## C4H3AgN2O (#14)
r²SCAN+rVV10 shifted to the HSE06 gap results
refractive index at 589 nm nearly normal to the bc plane: 1.78
real part of the refractive index for E ∥ b at 589 nm: 2.00
refractive index n for 589 nm light polarised at 8° to the c axis: 2.22

## HfZnIn2 (#123)
GGA-PBEsol results
incompressibility: 97 GPa